C<sub>13</sub>H<sub>17</sub>BrClNO<sub>2</sub> (P2<sub>1</sub>, no. 4) | r²SCAN+rVV10 | energy above the convex hull 264 meV atom⁻¹ | atomization energy per atom 4.52 eV atom⁻¹ | mass per unit volume 1.65 g/cc